Computed values

K₂TiS₃ (C2/c), free carriers (electrons) / HSE06 + SOC / (S²σ/τ)_max at T = 300 K: 17 ×10¹⁰ W/(m K² s) / (S²σ/τ)_max at T = 600 K: 27 ×10¹⁰ W/(m K² s) / (S²σ/τ)_max at T = 900 K: 31 ×10¹⁰ W/(m K² s)